DFT results

Compound	Symmetry	Case	Theory	Remark	Result	experimental value
high-temperature Ru₂Ge₃	-	-	r²SCAN	-	calculated band gap 0.44 eV	band gap = 0.34 eV (tetragonal (high-temperature), high-temperature phase, from resistivity, resistivity vs temperature)
IrRhZnAl	#216	-	SevenNet-l3i5 (machine-learned potential)	-	bulk modulus 200 GPa	-
CaNiSi₂O₆	#15	-	GW (G₀W₀@r2SCAN)	-	calculated band gap with spin-orbit coupling 6.18 eV; quasiparticle weight at valence top 0.71; quasiparticle weight at conduction bottom 0.85	-
amorphous Ta55La25Ti20 oxide	-	-	r2SCAN+rVV10	a learned potential made the glass	density 6.888 g/cm³; Young's modulus 92.552 GPa; mean coordination of the cations 6.262; mean bond length 2.143 Å; formation energy -3.292 eV/atom	-
K₂LaCdF₈	#47	-	r²SCAN	-	electrons per atom (filled shells, K 3p) 6.0; band centre from the valence band top (filled shells, K 3p) -9.52 eV; electrons per atom (filled shells, La 5d) 0.9; band centre from the valence band top (filled shells, La 5d) -1.80 eV; electrons per atom (filled shells, La 4f) 0.2; band centre from the valence band top (filled shells, La 4f) -1.03 eV	-
BiAsTe₃	#160	-	r2SCAN+rVV10	-	volume 31.6 Å³ per atom	-
Nb₃W₄Cr	#123	-	r²SCAN	-	unscreened plasma energy of free electrons 6.91 eV; least unscreened plasma energy over polarisations 5.91 eV; lowest plasmon 23.97 eV; plasmonic quality −ε1/ε2 at 633 nm 0.15; sunlight absorbed by an opaque piece 34 %; daylight through a 10 nm film 16 %	-
Ca₂Zn₆In	#164	-	r²SCAN	-	elastic constant (C11) 81.3 GPa; elastic constant (C12) 41.6 GPa; elastic constant (C13) 47.8 GPa; elastic constant (C33) 91.2 GPa; elastic constant (C44) 27.9 GPa; elastic constant (C14) 21.6 GPa	-
Rb₂NbCl₆	#225	-	r2SCAN+rVV10	-	site moments (Nb) 0.63 μB	-
ScAgAl	Amm2	-	HSE06	doubtful: the cell's symmetry or starting geometry may have kept it from a lower structure	density of states within about 0.4 eV of the Fermi level 0.503 states/eV per atom; highest zone-centre vibration of the computed cell 305.5 cm⁻¹	-
HfNiPdSn	#216	-	r²SCAN	-	states at the Fermi level 0.43 per eV per atom	-
SrRh₆Ge₃Si	#187	-	r²SCAN	-	plasma frequency 3.16 eV; rms Fermi velocity 3.81 ×10⁵ m/s; resistivity times mean free path 21.5 ×10⁻¹⁶ Ω m²; lowest plasma frequency 3.10 eV; highest plasma frequency 3.27 eV; resistivity times mean free path along best axis 21.3 ×10⁻¹⁶ Ω m²	-
ScVSbO₆	#15	-	r2SCAN+U	-	calculated least direct gap 1.17 eV; calculated band gap with spin-orbit coupling 1.12 eV	-
Sr2AgCuF8	P-1	-	r²SCAN	-	effective density of valence states at 300 K 7.8e+20 per cm³; distance to the next valence band of its spin 0.04 eV; distance to the valence top of the other spin 0.11 eV	-
chalcopyrite MgGeP₂(101) deposited on tetragonal AgGaS₂(101), coincidence cell 3	-	-	HSE06	this method missed its lab check	valence offset (film less substrate) -0.11 eV; conduction offset (film less substrate) -0.30 eV	-
YRh2GeP	I4mm	-	HSE06	without LO-TO splitting	top optical phonon 409 cm⁻¹	-
Ta₅Al₆	#65	-	PBEsol	-	volume 16.3 Å³ per atom	-
Cs₂Sm₂ZrS₆	#12	-	r2SCAN+rVV10 shifted to the HSE06 gap	-	refractive index at long wavelengths 2.23; electronic permittivity 4.98; refractive index at 589 nm 2.37; birefringence at long wavelengths 0.141; birefringence at 589 nm 0.195; Abbe number 10	-
Y₃BiO₇	#2	-	r²SCAN	-	mean phonon frequency (Y) 183 cm-1; mean phonon frequency (Bi) 164 cm-1; mean phonon frequency (O) 402 cm-1	-
SrGaAlS₄	#125	-	HSE06	-	electronic permittivity 4.41; refractive index 2.10; birefringence 0.164; reflectance below the gap 0.126; electronic polarisability 21.2 Å³ per formula unit	-
hafnium tetrafluoride (HfF₄)	#14	-	r²SCAN	-	rms displacement along one axis at 0 K (Hf) 0.027 Å; rms displacement along one axis at 0 K (F) 0.058 Å	-
BaPbI	#166	uniaxially strained by +3% along [112̄0], zero transverse strain	r2SCAN+D3(BJ)	-	energy relative to the unstrained cell 4.167 meV/atom; uniaxial stress, positive in tension 0.986 GPa	-
Cd5SeS4	R3m	-	r²SCAN	-	bulk modulus 58 GPa	-
wurtzite aluminum nitride	#186	Hf atom occupying an Al lattice site	HSE06	-	net spin moment (charge +1) 0 μB; net spin moment (charge 0) 1 μB	-
HfZrO4	Pc	Sc on Hf's site next to W on Hf's site, an ordered alloy	PBE0	some electrons of Sc_Hf–W_Hf(-4) may be the host's own	transition level above valence band (-2/-4) 5.52 eV	-
Ca₃GaGe₂	#62	-	r²SCAN	-	electrons per atom (filled shells, Ga 4s) 1.2; band centre from the Fermi level (filled shells, Ga 4s) -6.96 eV; electrons per atom (filled shells, Ga 4p) 2.6; band centre from the Fermi level (filled shells, Ga 4p) -3.11 eV; electrons per atom (filled shells, Ge 4s) 1.6; band centre from the Fermi level (filled shells, Ge 4s) -8.12 eV	-
CoGe₃	#142	-	HSE06	-	sizes of the largest moments within atomic spheres (Co) 1.31 μB	-
cesium uranyl bromide (Cs₂UO₂Br₄)	#14	-	r2SCAN with spin–orbit coupling	The holes are so heavy that they may hop rather than move in bands, which the calculation assumes	undoped Seebeck coefficient with scattering by density of states (900 K) 1117 μV/K	-
AgSnCl₃	#1	-	PBEsol	-	static permittivity 17.4	-
C₁₀H₈Br₂N₂Zn	#15	-	r2SCAN+rVV10	-	nearest neighbours (H–C) 1.08 Å; nearest neighbours (N–C) 1.34 Å; nearest neighbours (N–Zn) 2.04 Å; nearest neighbours (Zn–Br) 2.35 Å	-
hexagonal lanthanum hydroxide	-	-	r²SCAN	-	bulk modulus 64 GPa	-
La₈CoRuPt₂	#10	-	r²SCAN	-	net moment 0.00 μB per atom	-